tetragonal Ag$_2$Zr$_2$GeSiAs$_2$ (P-4m2, No. 115) by r²SCAN => V$_{zz}$(Zr) 3.04 ×10²¹ V/m², zirconium electric field gradient (EFG) asymmetry parameter 0.20, modulus of the zirconium nuclear quadrupole coupling e²Qq/h 12.9 MHz, highest NQR transition frequency for Zr 3.85 MHz, V$_{zz}$(Ge) -13.8 ×10²¹ V/m², germanium electric field gradient (EFG) asymmetry parameter 0.00
orthorhombic NaBr·H$_2$O (Pmma, No. 51) by r2SCAN+rVV10 => V$_{zz}$(Na) -1.39 ×10²¹ V/m², sodium electric field gradient (EFG) asymmetry parameter 0.08, modulus of the sodium nuclear quadrupole coupling e²Qq/h 3.49 MHz, highest NQR transition frequency for Na 1.74 MHz, V$_{zz}$(O) -14.3 ×10²¹ V/m², oxygen electric field gradient (EFG) asymmetry parameter 0.78
triclinic C$_{30}$H$_{26}$CuN$_4$O$_4$ (P-1, No. 2) by r2SCAN+rVV10 => V$_{zz}$(Cu) -5.86 ×10²¹ V/m², copper electric field gradient (EFG) asymmetry parameter 0.71, modulus of the copper nuclear quadrupole coupling e²Qq/h 31.2 MHz, highest NQR transition frequency for Cu 16.8 MHz
tetragonal Al$_3$ZnAc (I4mm, No. 107) by r²SCAN => V$_{zz}$(Ac) 9.94 ×10²¹ V/m², actinium electric field gradient (EFG) asymmetry parameter 0.00